DFT results

| Compound | Method | Remark | Result | experimental value |
|---|---|---|---|---|
| Al (110) (Fm-3m)/InTaO₄ (010) (P2/c) stack, coincidence cell 2 | r²SCAN+rVV10 with HSE06 band edges | this method failed a lab check: a barrier's change between two metals on one substrate | φ_Bn 0.742 eV; φ_Bp 4.62 eV | - |
| Fm-3m Co2MnSi(110) on P-421m AgYTe2(100) | r²SCAN+rVV10 with HSE06 band edges | this method failed a lab check: a barrier's change between two metals on one substrate | φ_Bn 1.13 eV; φ_Bp 0.30 eV | - |
| Cu₃Sn (001) (Pmmn)/Sr₂TiO₄ (110) (I4/mmm) stack | r²SCAN+rVV10 with HSE06 band edges | this method failed a lab check: a barrier's change between two metals on one substrate | φ_Bn 0.64 eV; φ_Bp 2.89 eV | - |
| CoAl(110) on SrF2(111) (fluorite structure) | r²SCAN+rVV10 with HSE06 band edges | - | φ_Bn 3.18 eV | - |
| Ir (001) in contact with scheelite-type CaWO₄ (001) | r²SCAN+rVV10 with HSE06 band edges | - | φ_Bn 1.83 eV | - |
| Ag (100) (Fm-3m)/BaZrO₃ (100) (Pm-3m) stack | r²SCAN+rVV10 with HSE06 band edges | this method failed a lab check: a barrier's change between two metals on one substrate | φ_Bn 1.31 eV; φ_Bp 3.37 eV | - |
| Au₃Cu on a SiGe (001) substrate | r²SCAN with HSE06 band edges | this method failed its lab check | φ_Bn 0.78 eV; φ_Bp 0.25 eV | - |
| CoAl (110) (Pm-3m)/CuGaS₂ (101) (I-42d) stack | r²SCAN+rVV10 with HSE06 band edges | this method failed a lab check: a barrier's change between two metals on one substrate | φ_Bn 1.08 eV; φ_Bp 1.10 eV | - |
| P63/mmc Ti2GaC(0001) on Fm-3m SrO(100) | r²SCAN+rVV10 with HSE06 band edges | this method failed a lab check: a barrier's change between two metals on one substrate | φ_Bn 1.27 eV; φ_Bp 3.50 eV | - |
| W (110) (Im-3m)/4H SiC (10-10) stack | r²SCAN+rVV10 with HSE06 band edges | this method failed a lab check: a barrier's change between two metals on one substrate | φ_Bn 1.59 eV; φ_Bp 1.55 eV | - |
| Sb on a CdZnTe₂ (110) substrate | r²SCAN with HSE06 band edges | this method failed a lab check: a barrier's change between two contacts on one III–V crystal; this method failed a lab check: a barrier's change between two nitrides or other such compounds on Si or Ge | φ_Bn 0.910 eV; φ_Bp 0.567 eV | - |
| VNi₃ on an AlGaN₂ (000-1) substrate | r²SCAN with HSE06 band edges | this method failed its lab check | φ_Bn 1.98 eV; φ_Bp 2.20 eV | - |
| TaCo₂Ga on an AlGaN₂ (0001) substrate | r²SCAN with HSE06 band edges | this method failed its lab check | φ_Bn 1.18 eV; φ_Bp 3.01 eV | - |
| V (110) (Im-3m)/In₂Si₂O₇ (110) (C2/m) stack | r²SCAN+rVV10 with HSE06 band edges | this method failed a lab check: a barrier's change between two metals on one substrate | φ_Bn 0.116 eV; φ_Bp 4.66 eV | - |
| Co (100) (Fm-3m)/CaS (100) (Fm-3m) stack | r²SCAN+rVV10 with HSE06 band edges | this method failed a lab check: a barrier's change between two metals on one substrate | φ_Bn 0.661 eV; φ_Bp 2.73 eV | - |
| NiB (111) (Cmcm)/AgLaOS (103) (P4/nmm) stack | r²SCAN+rVV10 with HSE06 band edges | this method failed a lab check: a barrier's change between two metals on one substrate | φ_Bn 0.902 eV; φ_Bp 1.49 eV | - |
| Au3Zn on 4H-SiC(0001) | r²SCAN with HSE06 band edges | this method failed its lab check | φ_Bn 1.54 eV; φ_Bp 1.60 eV | - |
| GaN/a-Si₀.₈Ta₀.₂O₁.₂₈N₀.₅₅ interface | r²SCAN with hybrid band edges | a learned potential made the glass; this method failed a lab check: barrier for electrons | conduction band lineup (Si₀.₈Ta₀.₂O₁.₂₈N₀.₅₅ measured from GaN) 1.93 eV | - |
| Os on a CdS (000-1) substrate | r²SCAN with HSE06 band edges | this method failed a lab check: a barrier's change between two contacts on one III–V crystal; this method failed a lab check: a barrier's change between two nitrides or other such compounds on Si or Ge | φ_Bn 0.59 eV; φ_Bp 1.58 eV | Os on CdS: Schottky barrier for electrons = 0.53 eV (300 K, n-type, highest reported value) |
| P63/mmc Ru2B3(10-12) on Pmc21 ScAlN2(010) [wurtzite (10-10)] | r²SCAN+rVV10 with HSE06 band edges | this method failed a lab check: a barrier's change between two metals on one substrate | φ_Bn 2.01 eV; φ_Bp 2.20 eV | - |
| NbSb₂ (10-1) (C2/m)/MoS₂ (0001) (P6₃/mmc) stack | r²SCAN+rVV10 with HSE06 band edges | this method failed a lab check: a barrier's change between two metals on one substrate | φ_Bn 0.770 eV; φ_Bp 0.676 eV | - |
| ScCu on InP(110) | r²SCAN with HSE06 band edges | this method failed its lab check | φ_Bn 0.24 eV; φ_Bp 1.10 eV | - |
| TaN on a β-Ga₂O₃ (100) substrate | r²SCAN with HSE06 band edges | this method failed its lab check | φ_Bn 0.43 eV; φ_Bp 3.75 eV | - |
| Sc3CoC4 on ZnO(0001) | r²SCAN with HSE06 band edges | this method failed its lab check | φ_Bn -0.09 eV; φ_Bp 2.59 eV | - |
| Ir (111) in contact with fluorite-type CdF₂ (111) | r²SCAN+rVV10 with HSE06 band edges | - | φ_Bn 0.911 eV | - |
| α-FeSi₂ on a CdSe (0001) substrate | r²SCAN with HSE06 band edges | this method failed a lab check: a barrier's change between two contacts on one III–V crystal; this method failed a lab check: a barrier's change between two nitrides or other such compounds on Si or Ge | φ_Bn -0.282 eV; φ_Bp 1.70 eV | - |
| monolayer SnSe2 on HfN(100) | r²SCAN+rVV10 with HSE06 band edges | the sheet didn't stay whole; this method failed a lab check: a barrier's change between two contacts, against spectra | φ_Bn 0.056 eV; φ_Bp 1.379 eV | - |
| Mg on a F-terminated diamond (001) substrate | r²SCAN with HSE06 band edges | this method failed its lab check | φ_Bn 0.48 eV; φ_Bp 4.82 eV | - |
| HfC (100) (Fm-3m)/Sr₃P₄ (110) (Fdd2) stack | r²SCAN+rVV10 with HSE06 band edges | this method failed a lab check: a barrier's change between two metals on one substrate | φ_Bn 0.87 eV; φ_Bp 0.63 eV | - |
| P21/m HfTe3(001) on R-3m RbErO2(0001) | r²SCAN+rVV10 with HSE06 band edges | this method failed a lab check: a barrier's change between two metals on one substrate; 4f levels left out | φ_Bn 4.36 eV; φ_Bp 0.73 eV | - |
| monolayer GeSe/Ir (110) | r²SCAN+rVV10 with HSE06 band edges | the sheet didn't stay whole; this method failed a lab check: a barrier's change between two contacts, against spectra | φ_Bn 1.09 eV; φ_Bp 0.778 eV | - |
| RuB₂ on an AlN (10-10) substrate | r²SCAN with HSE06 band edges | this method failed its lab check | φ_Bn 1.92 eV; φ_Bp 3.69 eV | - |